{"compound": "MgNiRuSn", "space_group": "F-43m, cubic", "method": "r²SCAN", "rigidity modulus [GPa]": 63.0, "modulus of elasticity [GPa]": 166, "Poisson's ratio": 0.32, "density [g/cm3]": 8.43, "bulk modulus [GPa]": 153, "universal elastic anisotropy index": 1.4}
{"compound": "Ca2Sb", "space_group": "I4/mmm, tetragonal", "method": "r2SCAN+rVV10", "elastic tensor component C11 [GPa]": 71.1, "elastic tensor component C12 [GPa]": 18.1, "elastic tensor component C13 [GPa]": 19.1, "elastic tensor component C33 [GPa]": 101, "elastic tensor component C44 [GPa]": 28.4, "elastic tensor component C66 [GPa]": 33.8}
{"compound": "In6P3AsSb2", "space_group": "P3m1, trigonal", "system": "-1.5% axial strain in the [1-100] direction", "method": "PET-OMat-S (machine-learned potential)", "remark": "without LO-TO splitting", "maximum zone-center phonon frequency (no LO-TO splitting) [cm-1]": 297}
{"compound": "ordered Mg0.25Hg0.75Te", "space_group": "Pmn21, orthorhombic", "method": "r2SCAN+rVV10", "rigidity modulus [GPa]": 12.5, "modulus of elasticity [GPa]": 34.1, "Poisson's ratio": 0.36, "density [g/cm3]": 6.86, "bulk modulus [GPa]": 41.4, "universal elastic anisotropy index": 0.35}
{"compound": "Ni2V3W(PO4)6", "space_group": "P1, triclinic", "method": "r2SCAN+U", "elastic tensor component C44 [GPa]": 57.5, "elastic tensor component C55 [GPa]": 51.5, "elastic tensor component C66 [GPa]": 55.1, "elastic tensor component C14 [GPa]": 0.6, "elastic tensor component C15 [GPa]": -4.0, "elastic tensor component C16 [GPa]": -5.5}
{"compound": "Ba2TlSbO6", "space_group": "Fm-3m, cubic", "system": "(001)-plane biaxial strain: -3%", "method": "r²SCAN", "mean atomic volume [Å^3/atom]": 14}
{"compound": "NiPdAl2", "space_group": "P4/mmm", "method": "r²SCAN", "imaginary part of the dielectric constant due to interband transitions at 0.5 eV": 5.6, "imaginary part of the dielectric constant due to interband transitions at 0.75 eV": 2.3, "imaginary part of the dielectric constant due to interband transitions at 1 eV": 1.3, "imaginary part of the dielectric constant due to interband transitions at 1.25 eV": 1.1, "imaginary part of the dielectric constant due to interband transitions at 1.5 eV": 1.9, "imaginary part of the dielectric constant due to interband transitions at 2 eV": 3.9}
{"compound": "Zr6SiSb2", "space_group": "P31m, trigonal", "system": "Nb substituting for Zr (Nb_{Zr}) (12-fold site), sublattice concentration 1/18", "method": "r²SCAN", "substitution energy [eV]": 0.7}